Computed values

## ZnV$_2$O$_6$ [Amm2]
HSE06+BSE results
ground-state direct-exciton binding energy: 1.331 eV
E$_X$ (lowest bright state): 2.222 eV

## La$_2$MgIn$_8$ [P4/mmm]
r2SCAN results
compression modulus: 50 GPa

## SrMgGe$_2$O$_6$ [C2/c], negative charge carriers (e⁻)
r2SCAN+SOC results
thermopower at 600 K for a doping level of 1e+18 cm⁻³: -466 μV K⁻¹
thermopower at 600 K for a doping level of 1e+19 cm⁻³: -271 μV K⁻¹
thermopower at 600 K for a doping level of 1e+20 cm⁻³: -105 μV K⁻¹

## Bi2Se5 [C2/m]
HSE06+D3(BJ) results
theoretical direct gap E$_g$,dir: 1.040 eV

## ZrIn [P4/mmm], (100) surface plane, terminated by a half layer of In, with Zr beneath
r2SCAN results
surface energy: 1.53 J/m2

## MgZnSe2 [Pna21], Ni on Mg's site, in the growth that favours it most
r2SCAN+rVV10 with HSE06 band edges results
remark: further charges may be stable
defect formation energy of the +2 charge state for E$_F$ at the valence band edge: 0.92 eV
defect formation energy of the +1 charge state for E$_F$ at the valence band edge: 0.17 eV
defect formation energy of the 0 charge state for E$_F$ at the valence band edge: 0.64 eV
defect formation energy of the -1 charge state for E$_F$ at the valence band edge: 2.88 eV
defect formation energy of the -2 charge state for E$_F$ at the valence band edge: 6.64 eV

## Na$_3$InI$_3$Cl$_3$ [P1]
PET-OMAD-S (machine-learned potential) results
θ$_D$ from elastic constants: 147.6 K

## AmMoO$_6$ [P2$_1$/c]
r2SCAN results
formation energy per atom: -2.13 eV atom⁻¹

## Sr3BiN [Pm-3m], Bi vacancy
r2SCAN+rVV10 with HSE06 band edges results
remark: further charges may be stable
(+2/+1) double donor level above the valence band: 0.18 eV
(+2/+1) double donor level below the conduction band: 0.74 eV
(+1/0) donor level above the valence band: 0.92 eV
(+1/0) donor level below the conduction band: 0.01 eV

## K$_2$PtH$_4$ [P4/mmm], carriers: electrons
a model fitted to full electron-phonon transport (PBEsol, on bands fitted to HSE06's, with spin-orbit coupling) results
optimized power factor S²σ for electron doping (directional mean, model calibrated on full matrix elements): 3.8 μW/(cm K²)

## Pr$_5$C$_2$Br$_8$ [P$\bar{1}$]
r2SCAN+rVV10 shifted to the HSE06 gap results
remark: 4f levels left out
theoretical onset energy in excess of the band gap E$_g$: 0.18 eV
absorption threshold for vertical transitions at α = 10 μm⁻¹: 1.10 eV
ideal solar cell efficiency for a 0.5 μm thick absorber with direct absorption only: 20.5 %

## C$_8$H$_7$O$_2$RbTe [P2$_1$/c]
HSE06 results
theoretical bandgap energy: 2.64 eV

## Ca3Zr4TaN8 [R-3m]
r2SCAN results
smallest principal value of ħω_p: 4.60 eV
intermediate-to-maximum principal plasma frequency ratio: 1
total solar absorptance of a smooth, flat surface: 51 %
light transmittance τ$_v$ of a layer of thickness 200 nm under daylight illumination: 21 %
plasmonic quality factor −ε$_1$/ε$_2$ at 555 nm: 0.00
R at 555 nm: 5 %

## Ba$_2$Mg(BO$_3$)$_2$ [R$\bar{3}$m], (01$\bar{1}$5) surface plane, O-terminated, with 2 O beneath
r2SCAN results
surface energy: 0.68 J/m2

## Hf$_3$Co$_8$Pd [R3m]
r2SCAN results
density of states at the Fermi level: 0.83 per eV per atom

## Pb$_2$B$_2$O$_5$ [P1], hole carriers
HSE06+SOC results
max. power factor/τ (T = 300 K): 5.6 ×10¹⁰ W/(m K² s)
max. power factor/τ (T = 600 K): 5.1 ×10¹⁰ W/(m K² s)
max. power factor/τ (T = 900 K): 4.8 ×10¹⁰ W/(m K² s)

## apatite-type Sr$_5$(PO$_4$)$_3$Cl, (10$\bar{1}$0) surface plane, terminated by a half layer of Sr, with 2 O beneath, from the bulk band edges
r2SCAN results
E$_{vac}$ − E$_{VBM}$: 5.24 eV

## LuPd$_2$Si$_2$ [I4/mmm]
r2SCAN results
atomic volume: 16.5 Å³ per atom

## Rb$_2$GeW$_3$O$_{12}$ [C2]
r2SCAN results
size of the Ge NMR quadrupolar coupling C$_Q$: 5.36 MHz
Ge NQR frequency ν$_{NQR}$ (highest line): 0.874 MHz

## a-Ta$_{18.7}$Hf$_{11.5}$O$_{69.8}$
r2SCAN+rVV10 results
remark: a learned potential made the glass
density: 8.111 g/cm3
Young's modulus: 104.562 GPa
mean cation coordination number: 5.914
average bond length: 2.020 Å
per-atom formation energy: -3.255 eV atom⁻¹

## Cu$_2$Te$_2$S [C2/m]
SOGGA results
near-Fermi-level density of states (DOS, window half-width ≈ 0.2 eV): 0.454 states/eV per atom

## BaSr$_2$NiS$_3$O [C2/c]
GAM results
near-Fermi-level density of states (DOS, window half-width ≈ 0.4 eV): 0.489 states/eV per atom
electron spin polarization in an energy window around E$_F$: -75.50 %
maximum local spin moment: 1.029 Bohr magnetons

## La$_4$Bi$_2$N$_2$S [C2/m]
r2SCAN+rVV10 results
number of electrons in occupied 6p states per Bi atom: 3.6
band center ε_6p − E$_F$ of occupied Bi states: -1.93 eV
number of electrons in occupied 2p states per N atom: 3.8
band center ε_2p − E$_F$ of occupied N states: -2.47 eV
number of electrons in occupied 3p states per S atom: 4.5
band center ε_3p − E$_F$ of occupied S states: -4.06 eV

## a-Zn$_{23.5}$Sn$_{17.7}$O$_{58.8}$
r2SCAN+rVV10 results
remark: a learned potential made the glass; this method failed its lab check; its conductivities tend to be low
thermal conductivity at 100 K from Allen-Feldman theory: 0.461 W m-1 K-1
thermal conductivity at 150 K from Allen-Feldman theory: 0.605 W m-1 K-1
thermal conductivity at 200 K from Allen-Feldman theory: 0.702 W m-1 K-1
thermal conductivity at 250 K from Allen-Feldman theory: 0.770 W m-1 K-1
thermal conductivity at 400 K from Allen-Feldman theory: 0.873 W m-1 K-1
thermal conductivity at 500 K from Allen-Feldman theory: 0.903 W m-1 K-1